O8SiTi3 (P-43m)
functional: DFT (r2SCAN)
r2SCAN Boltzmann-transport lattice thermal conductivity κ_l along the best-conducting direction at 300 K: 3.75 W/m·K

AsOSmZn (P4/nmm)
functional: DFT (r2SCAN)
r2SCAN Boltzmann-transport lattice thermal conductivity κ_l along the best-conducting direction at 300 K: 7.73 W/m·K

FeSiW (F-43m)
functional: DFT (r2SCAN)
r2SCAN Boltzmann-transport lattice thermal conductivity κ_l along the best-conducting direction at 300 K: 37.99 W/m·K

Hg2SiTe4 (I-4)
functional: r²SCAN+rVV10
r2SCAN Boltzmann-transport lattice thermal conductivity κ_l along the best-conducting direction at 300 K: 1.30 W/m·K